Computed values

NbCrCN in P4/mmm | GGA-PBEsol | cell volume (Z = 1) 39.63 Å³
Nb2CSi in R-3m | GGA-PBE | volume of the conventional unit cell (hexagonal axes, Z = 3) 171.1 Å³ | volume per atom 14.26 Å³
Sn2Cu4AgNi5 in Cm | GGA-PBEsol | cell volume 306.0 Å³ | number of atoms in the cell 24
VNa3O4 in I-42m | SevenNet-l3i5 (machine-learned potential) | unit cell volume (Z = 2) 248.5 Å³
PbCu2S2Se in Imm2 | HSE | unit-cell volume 266.0 Å³ | number of formula units Z 2 | volume per atom 22.16 Å³
Al2Ga4P3Sb3 in P-4m2 | SevenNet-0 (machine-learned potential) | volume of the unit cell (Z = 1) 298.1 Å³
Au2Nb3 in I4/mmm | PET-MAD-S 1.6 (machine-learned potential) | unit-cell volume (10 atoms) 177.9 Å³ | volume per atom 17.79 Å³
Mg2Pb3S3Se2 in R3m | GGA-PBE | volume of the unit cell (hexagonal axes) 732.6 Å³ | number of formula units Z 3 | volume per atom 24.42 Å³
InGaN2 in Pmc21 | PET-OMat-S+D3(BJ) (machine-learned potential) | volume of the unit cell 108.0 Å³ | number of atoms in the cell 8
zinc-blende ZnS in F-43m | GGA-PBEsol | unit-cell volume (Z = 4) 152.9 Å³
MgTe in R-3m | rev-vdW-DF2 | unit cell volume (hexagonal axes) 396.3 Å³ | number of atoms in the cell 12
IrCr in P4/mmm | GGA-PBEsol | unit cell volume 25.46 Å³ | number of atoms in the cell 2 | volume per atom 12.73 Å³